| Formula | Symmetry | Theory | Result |
|---|---|---|---|
| AuSbTe | C2/m, No. 12 | PET-OMat-S (machine-learned potential) | unit cell volume 344.9 Å³; number of atoms in the cell 12 |
| Mo₃HfC₂N₂ | R3̄m, No. 166 | r2SCAN | unit cell volume (hexagonal axes) 257.0 Å³; number of formula units Z 3 |
| CuSbSTe | C2/m, No. 12 | rev-vdW-DF2 | unit cell volume (Z = 4) 392.0 Å³ |
| intermetallic PtAu₅ | Cmmm, No. 65 | r2SCAN | unit cell volume (12 atoms) 205.3 Å³; volume per atom 17.11 Å³ |
| Li11Sn4 | Pm-3m | r2SCAN | unit cell volume 282.9 Å³; number of formula units Z 1 |
| AlIn₃P₃Sb | R3m, No. 160 | PET-OMAD-S (machine-learned potential) | unit cell volume (hexagonal axes) 626.2 Å³; number of formula units Z 3 |
| strontium platinum indium germanide Sr₃PtIn₃Ge₂ | P6̄2m, No. 189 | r2SCAN | unit cell volume (Z = 1) 227.9 Å³ |
| calcium iron nitride Ca₂Fe₂N₃ | C2/m, No. 12 | r2SCAN | unit cell volume 184.9 Å³; number of atoms in the cell 14 |
| V2CN | P3m1 | HSE06 | unit cell volume (12 atoms) 102.8 Å³; volume per atom 8.566 Å³ |
| zirconium titanium nickel phosphide ZrTiNi₂P₂ | P2₁/m, No. 11 | r2SCAN | unit cell volume 158.8 Å³; number of formula units Z 2 |
| L11 PdPt | - | PET-OMAD-S (machine-learned potential) | unit cell volume (hexagonal axes, 6 atoms) 88.28 Å³ |
| sodium copper oxide Na₄CuO₃ | Immm, No. 71 | HSE06 | unit cell volume 254.2 Å³; number of atoms in the cell 16; volume per atom 15.89 Å³ |
| palladium tin selenide PdSnSe₂ | R3̄m, No. 166 | r2SCAN | unit cell volume (hexagonal axes) 256.2 Å³; number of formula units Z 3 |
| KLaSTe | R3m | N12 | unit cell volume (hexagonal axes) 394.7 Å³; number of formula units Z 3; volume per atom 32.89 Å³ |
| lithium iron titanium oxide Li₅Fe₃Ti₂O₁₀ | P1̄, No. 2 | r2SCAN+U | unit cell volume (Z = 1) 185.6 Å³ |
| intermetallic Sc₂Fe₃Al | P6₃/mmc, No. 194 | r2SCAN | unit cell volume 183.4 Å³; number of formula units Z 2 |
| rubidium sodium iodide Rb₃Na₂I₅ | Immm, No. 71 | PBEsol | unit cell volume 801.2 Å³; number of formula units Z 2 |
| HfBrCl | P4/nmm, No. 129 | PBE | unit cell volume (6 atoms) 132.8 Å³; volume per atom 22.13 Å³ |
| lithium protactinium vanadium oxide LiPaVO₅ | C2/c, No. 15 | r2SCAN | unit cell volume (32 atoms) 483.2 Å³; volume per atom 15.10 Å³ |
| intermetallic Ba₂CaAu₂ | P4/mbm, No. 127 | r2SCAN | unit cell volume 343.9 Å³; number of atoms in the cell 10 |
| GdHSe | P6̄m2, No. 187 | r2SCAN | unit cell volume 51.60 Å³; number of atoms in the cell 3 |
| perovskite-type NbRbO₃ | Amm2, No. 38 | PBEsol | unit cell volume 134.6 Å³; number of formula units Z 2 |
| SbTe | P3̄m1, No. 164 | r2SCAN+rVV10 | unit cell volume 388.8 Å³; number of formula units Z 6 |
| NbCsTeO₆ | Imma, No. 74 | HSE06 | unit cell volume (Z = 4) 547.6 Å³ |